InS (space group I4/mmm, No. 139)
functional: r²SCAN+rVV10
cell volume (8 atoms): 176.0 Å³

HfMgO<sub>3</sub> (space group R-3, No. 148)
functional: GGA-PBEsol
volume of the conventional unit cell (hexagonal axes): 340.3 Å³
number of atoms in the cell: 30